Calculated properties

* tetragonal MnPd(110) on a trigonal Si₃N₄(10-10) substrate: r2SCAN+rVV10 (remark: this method failed a lab check: work of separation) interface separation energy 1.80 J m⁻²